Computed values

At the r²SCAN level, K3PO4 [No. 62] shows a mean on-site interatomic force constant (IFC) for K of 48 N/m, a mean on-site interatomic force constant (IFC) for P of 988 N/m and a mean on-site interatomic force constant (IFC) for O of 293 N/m.
According to r²SCAN, AlN [R3m] has a mean on-site interatomic force constant (IFC) for Al of 353 N/m and a mean on-site interatomic force constant (IFC) for N of 347 N/m.
According to r²SCAN+rVV10, BaGe2As2 [No. 105] has a mean on-site interatomic force constant (IFC) for Ba of 49 N/m, a mean on-site interatomic force constant (IFC) for Ge of 168 N/m and a mean on-site interatomic force constant (IFC) for As of 122 N/m.
At the r²SCAN level, LaV3O9 [No. 11] shows a mean on-site interatomic force constant (IFC) for La of 145 N/m, a mean on-site interatomic force constant (IFC) for V of 710 N/m and a mean on-site interatomic force constant (IFC) for O of 255 N/m.
According to r²SCAN, Na2SO4-III has a mean on-site interatomic force constant (IFC) for Na of 51 N/m, a mean on-site interatomic force constant (IFC) for S of 1263 N/m and a mean on-site interatomic force constant (IFC) for O of 360 N/m.
According to r²SCAN, 3C-SiC [F-43m] has a mean on-site interatomic force constant (IFC) for Si of 421 N/m and a mean on-site interatomic force constant (IFC) for C of 406 N/m.
According to r²SCAN, fergusonite LaNbO4 has a mean on-site interatomic force constant (IFC) for La of 191 N/m, a mean on-site interatomic force constant (IFC) for Nb of 614 N/m and a mean on-site interatomic force constant (IFC) for O of 200 N/m.
According to r²SCAN+U, Na4Mn2O5 [No. 70] has a mean on-site interatomic force constant (IFC) for Na of 77 N/m, a mean on-site interatomic force constant (IFC) for Mn of 325 N/m and a mean on-site interatomic force constant (IFC) for O of 173 N/m.
At the r²SCAN level, Cr2ZrO8 [No. 31] shows a mean on-site interatomic force constant (IFC) for Cr of 994 N/m, a mean on-site interatomic force constant (IFC) for Zr of 305 N/m and a mean on-site interatomic force constant (IFC) for O of 269 N/m.
At the r²SCAN level, NdBi2O4Cl [No. 123] shows a mean on-site interatomic force constant (IFC) for Nd of 206 N/m, a mean on-site interatomic force constant (IFC) for Bi of 204 N/m, a mean on-site interatomic force constant (IFC) for O of 149 N/m and a mean on-site interatomic force constant (IFC) for Cl of 27 N/m.
At the r²SCAN level, Ca4MgSi2N6 [No. 70] shows a mean on-site interatomic force constant (IFC) for Ca of 121 N/m, a mean on-site interatomic force constant (IFC) for Mg of 163 N/m, a mean on-site interatomic force constant (IFC) for Si of 557 N/m and a mean on-site interatomic force constant (IFC) for N of 256 N/m.
According to r²SCAN+rVV10, Cs2Nb3O5Cl7 [No. 15] has a mean on-site interatomic force constant (IFC) for Cs of 32 N/m, a mean on-site interatomic force constant (IFC) for Nb of 462 N/m, a mean on-site interatomic force constant (IFC) for O of 227 N/m and a mean on-site interatomic force constant (IFC) for Cl of 77 N/m.
According to r²SCAN+U, LaCoO3 [No. 167] has a mean on-site interatomic force constant (IFC) for La of 181 N/m, a mean on-site interatomic force constant (IFC) for Co of 376 N/m and a mean on-site interatomic force constant (IFC) for O of 170 N/m.
According to r²SCAN+U, double perovskite La2FeCrO6 [No. 14] has a mean on-site interatomic force constant (IFC) for La of 177 N/m, a mean on-site interatomic force constant (IFC) for Fe of 241 N/m, a mean on-site interatomic force constant (IFC) for Cr of 353 N/m and a mean on-site interatomic force constant (IFC) for O of 169 N/m.
According to r²SCAN, Be2Ge2As3P [No. 5] has a mean on-site interatomic force constant (IFC) for Be of 135 N/m, a mean on-site interatomic force constant (IFC) for Ge of 210 N/m, a mean on-site interatomic force constant (IFC) for As of 189 N/m and a mean on-site interatomic force constant (IFC) for P of 199 N/m.
At the r²SCAN+rVV10 level, LaCuTe2 [No. 14] shows a mean on-site interatomic force constant (IFC) for La of 96 N/m, a mean on-site interatomic force constant (IFC) for Cu of 45 N/m and a mean on-site interatomic force constant (IFC) for Te of 95 N/m.